Computed values

[PET-OMat-S (machine-learned potential)] NaLiS (space group Imm2): unit-cell volume = 119.2 Å³, number of formula units Z = 2
[Stillinger-Weber (force field)] Cd5ZnS4Te2 (space group P3m1): unit-cell volume (12 atoms) = 318.0 Å³
[RPBE+U] tetragonal PbTiO3 (remark: doubtful: it relaxed to a cell whose proportions differ from the given one's by over 8%): unit-cell volume = 75.67 Å³, number of formula units Z = 1, volume per atom = 15.13 Å³
[PET-OMAD-S (machine-learned potential)] KCuTe (space group P6_3/mmc): unit-cell volume (Z = 2) = 168.2 Å³